{"compound": "Sc₅Ni₄Ir", "space_group": "P4/mmm, no. 123", "method": "DFT (r2SCAN)", "resistivity × MFP, worst axis [×10⁻¹⁶ Ω m²]": 10.9}
{"compound": "Sc2AgAl3", "space_group": "P-6m2", "method": "DFT (r2SCAN)", "resistivity × MFP, worst axis [×10⁻¹⁶ Ω m²]": 15.2}